formula; symmetry; method; result
Mg2CuInS4; I-42m; r2SCAN+D3(BJ)-ATM; "cell volume 346.8 Å³; number of atoms in the cell 16"
TaOCl3; P6_3/m; r2SCAN+rVV10; "cell volume V 266.9 Å³; number of atoms in the cell 10"
ThCuGa; I4_1md; r2SCAN meta-GGA; "cell volume V 254.2 Å³; number of formula units Z 4"
MnP-type iron monophosphide; -; MACE-MPA-0 (machine-learned potential); "cell volume V 85.17 Å³; number of atoms in the cell 8"
MnSe; Fm-3m; GGA-PBEsol; "unit cell volume (8 atoms) 152.2 Å³; volume per atom 19.03 Å³"
Ba3MnVO7; I4mm; PBE+U; unit-cell volume (Z = 2) 344.2 Å³
Sc2ZnAl3; P63/mmc; r2SCAN meta-GGA; cell volume V (12 atoms) 211.0 Å³
ScPd2Ga4; R-3m; optPBE-vdW; "cell volume (hexagonal axes, Z = 3) 365.4 Å³; volume per atom 17.40 Å³"
Zr2V3Fe; R-3m; r2SCAN meta-GGA; "unit cell volume (hexagonal axes) 290.3 Å³; number of atoms in the cell 18"
orthorhombic acetic acid (C2H4O2); -; rVV10; "conventional cell volume (32 atoms) 286.2 Å³; volume per atom 8.944 Å³"
ScHf2PtGeSi; Cmcm; r2SCAN meta-GGA; "volume of the unit cell 444.0 Å³; number of atoms in the cell 24"
RbHBrCl; Cm; r2SCAN+rVV10; "unit cell volume (8 atoms) 257.0 Å³; volume per atom 32.12 Å³"
C14H24Si2; C2/m; PET-MAD-S 1.6+D3(BJ) (machine-learned potential); "cell volume 767.6 Å³; number of formula units Z 2; volume per atom 9.595 Å³"
gold dioxide (AuO2); P2_1/c; r2SCAN meta-GGA; conventional cell volume (12 atoms) 135.0 Å³
K2TlAgBr5; Cmc2_1; r2SCAN+rVV10; volume of the unit cell (36 atoms) 1118 Å³
Li3BiSe4; I4/mmm; PET-MAD-S 1.6 (machine-learned potential); "volume of the conventional unit cell 350.9 Å³; number of formula units Z 2; volume per atom 21.93 Å³"